Calculated properties

* MgAl2S4 (magnesium thioaluminate) (Pnma, no. 62): r2SCAN phonon entropy at 50 K 7.0 J/(mol K), phonon entropy at 100 K 35.7 J/(mol K), phonon entropy at 200 K 105.0 J/(mol K), phonon entropy at 298 K 160.3 J/(mol K), phonon entropy at 600 K 272.3 J/(mol K), phonon entropy at 1000 K 359.8 J/(mol K)
* Al10Ba3GeO20 (C2/m, no. 12): r2SCAN phonon entropy at 50 K 34 J/(mol K), phonon entropy at 100 K 126 J/(mol K), phonon entropy at 200 K 343 J/(mol K), phonon entropy at 298 K 544 J/(mol K), phonon entropy at 600 K 1020 J/(mol K), phonon entropy at 1000 K 1421 J/(mol K)
* pyrochlore dysprosium ruthenate (Dy2Ru2O7): r2SCAN phonon entropy at 50 K 15 J/(mol K), phonon entropy at 100 K 55 J/(mol K), phonon entropy at 200 K 142 J/(mol K), phonon entropy at 298 K 218 J/(mol K), phonon entropy at 600 K 384 J/(mol K), phonon entropy at 1000 K 518 J/(mol K)
* Ti4P3 (I-43d, no. 220): r2SCAN phonon entropy at 50 K 5.6 J/(mol K), phonon entropy at 100 K 34.3 J/(mol K), phonon entropy at 200 K 105.7 J/(mol K), phonon entropy at 298 K 162.4 J/(mol K), phonon entropy at 600 K 275.8 J/(mol K), phonon entropy at 1000 K 363.3 J/(mol K)
* Y2NiB4O10 (P21/c): r2SCAN+U phonon entropy at 50 K 5 J/(mol K), phonon entropy at 100 K 32 J/(mol K), phonon entropy at 200 K 112 J/(mol K), phonon entropy at 298 K 196 J/(mol K), phonon entropy at 600 K 410 J/(mol K), phonon entropy at 1000 K 604 J/(mol K)
* Cu2CdSnTe2S2 (Fmm2): r2SCAN+rVV10 phonon entropy at 50 K 54.4 J/(mol K), phonon entropy at 100 K 129.6 J/(mol K), phonon entropy at 200 K 240.8 J/(mol K), phonon entropy at 298 K 314.4 J/(mol K), phonon entropy at 600 K 449.6 J/(mol K), phonon entropy at 1000 K 550.4 J/(mol K)
* Na2MgSn (P63/mmc): r2SCAN phonon entropy at 50 K 18.8 J/(mol K), phonon entropy at 100 K 57.2 J/(mol K), phonon entropy at 200 K 114.8 J/(mol K), phonon entropy at 298 K 152.0 J/(mol K), phonon entropy at 600 K 220.0 J/(mol K), phonon entropy at 1000 K 270.8 J/(mol K)
* ZrNiP2 (P4/nmm): r2SCAN phonon entropy at 50 K 4.8 J/(mol K), phonon entropy at 100 K 24.8 J/(mol K), phonon entropy at 200 K 68.8 J/(mol K), phonon entropy at 298 K 102.4 J/(mol K), phonon entropy at 600 K 168.0 J/(mol K), phonon entropy at 1000 K 218.0 J/(mol K)
* IrZrSb (F-43m, no. 216): r2SCAN phonon entropy at 50 K 8.4 J/(mol K), phonon entropy at 100 K 32.7 J/(mol K), phonon entropy at 200 K 73.8 J/(mol K), phonon entropy at 298 K 101.4 J/(mol K), phonon entropy at 600 K 152.1 J/(mol K), phonon entropy at 1000 K 189.9 J/(mol K)
* Ba7AlB6O18 (R-3, no. 148): r2SCAN phonon entropy at 50 K 83 J/(mol K), phonon entropy at 100 K 234 J/(mol K), phonon entropy at 200 K 499 J/(mol K), phonon entropy at 298 K 704 J/(mol K), phonon entropy at 600 K 1146 J/(mol K), phonon entropy at 1000 K 1520 J/(mol K)
* α-beryllium sulfate (BeSO4): r2SCAN phonon entropy at 50 K 4.8 J/(mol K), phonon entropy at 100 K 17.4 J/(mol K), phonon entropy at 200 K 47.4 J/(mol K), phonon entropy at 298 K 75.6 J/(mol K), phonon entropy at 600 K 148.2 J/(mol K), phonon entropy at 1000 K 215.4 J/(mol K) [lab value: standard entropy = 77.9 J/(mol K) (α, tetragonal, 298 K)]
* Cu3Se2O6Br2 (C2/m, no. 12): r2SCAN+rVV10 phonon entropy at 50 K 49 J/(mol K), phonon entropy at 100 K 126 J/(mol K), phonon entropy at 200 K 254 J/(mol K), phonon entropy at 298 K 350 J/(mol K), phonon entropy at 600 K 549 J/(mol K), phonon entropy at 1000 K 707 J/(mol K)
* C12H12Ag2N8Zn (P-42_1c, no. 114): r2SCAN+rVV10 phonon entropy at 50 K 56 J/(mol K), phonon entropy at 100 K 147 J/(mol K), phonon entropy at 200 K 298 J/(mol K), phonon entropy at 298 K 420 J/(mol K), phonon entropy at 600 K 742 J/(mol K), phonon entropy at 1000 K 1068 J/(mol K)
* C6H8BKN4 (Cmc21): r2SCAN+rVV10 phonon entropy at 50 K 30 J/(mol K), phonon entropy at 100 K 78 J/(mol K), phonon entropy at 200 K 156 J/(mol K), phonon entropy at 298 K 218 J/(mol K), phonon entropy at 600 K 394 J/(mol K), phonon entropy at 1000 K 576 J/(mol K)
* HfRhBi (F-43m): r2SCAN phonon entropy at 50 K 13.5 J/(mol K), phonon entropy at 100 K 42.9 J/(mol K), phonon entropy at 200 K 86.7 J/(mol K), phonon entropy at 298 K 114.9 J/(mol K), phonon entropy at 600 K 165.9 J/(mol K), phonon entropy at 1000 K 204.0 J/(mol K)
* CuCo4GaSe8 (F-43m): r2SCAN phonon entropy at 50 K 28 J/(mol K), phonon entropy at 100 K 118 J/(mol K), phonon entropy at 200 K 288 J/(mol K), phonon entropy at 298 K 412 J/(mol K), phonon entropy at 600 K 645 J/(mol K), phonon entropy at 1000 K 822 J/(mol K)
* TiMgTeO6 (P-31c, no. 163): r2SCAN phonon entropy at 50 K 6.3 J/(mol K), phonon entropy at 100 K 28.8 J/(mol K), phonon entropy at 200 K 87.3 J/(mol K), phonon entropy at 298 K 144.0 J/(mol K), phonon entropy at 600 K 274.5 J/(mol K), phonon entropy at 1000 K 382.5 J/(mol K)
* beta1-potassium hexafluorouranate(IV) (K2UF6): r2SCAN+U phonon entropy at 50 K 21.6 J/(mol K), phonon entropy at 100 K 74.7 J/(mol K), phonon entropy at 200 K 176.4 J/(mol K), phonon entropy at 298 K 252.9 J/(mol K), phonon entropy at 600 K 400.5 J/(mol K), phonon entropy at 1000 K 513.0 J/(mol K)
* VSbSe3 (Pnma, no. 62): r2SCAN+rVV10 phonon entropy at 50 K 24.5 J/(mol K), phonon entropy at 100 K 68.0 J/(mol K), phonon entropy at 200 K 136.5 J/(mol K), phonon entropy at 298 K 182.5 J/(mol K), phonon entropy at 600 K 267.0 J/(mol K), phonon entropy at 1000 K 330.5 J/(mol K)
* Al2Cu2SeS3 (C2, no. 5): r2SCAN phonon entropy at 50 K 23.2 J/(mol K), phonon entropy at 100 K 72.0 J/(mol K), phonon entropy at 200 K 159.2 J/(mol K), phonon entropy at 298 K 225.6 J/(mol K), phonon entropy at 600 K 355.2 J/(mol K), phonon entropy at 1000 K 455.2 J/(mol K)
* Zn7CdSe8 (F-43m, no. 216): r2SCAN phonon entropy at 50 K 82 J/(mol K), phonon entropy at 100 K 222 J/(mol K), phonon entropy at 200 K 445 J/(mol K), phonon entropy at 298 K 592 J/(mol K), phonon entropy at 600 K 864 J/(mol K), phonon entropy at 1000 K 1066 J/(mol K)
* BiSr4O7 (P2_1, no. 4): r2SCAN phonon entropy at 50 K 29 J/(mol K), phonon entropy at 100 K 97 J/(mol K), phonon entropy at 200 K 224 J/(mol K), phonon entropy at 298 K 322 J/(mol K), phonon entropy at 600 K 514 J/(mol K), phonon entropy at 1000 K 662 J/(mol K)
* Nowotny–Juza lithium zinc arsenide (LiZnAs): r2SCAN phonon entropy at 50 K 7.5 J/(mol K), phonon entropy at 100 K 27.0 J/(mol K), phonon entropy at 200 K 62.4 J/(mol K), phonon entropy at 298 K 88.5 J/(mol K), phonon entropy at 600 K 138.0 J/(mol K), phonon entropy at 1000 K 175.5 J/(mol K)
* VCaP2O7 (P-1, no. 2): r2SCAN+U phonon entropy at 50 K 9 J/(mol K), phonon entropy at 100 K 40 J/(mol K), phonon entropy at 200 K 112 J/(mol K), phonon entropy at 298 K 176 J/(mol K), phonon entropy at 600 K 323 J/(mol K), phonon entropy at 1000 K 450 J/(mol K)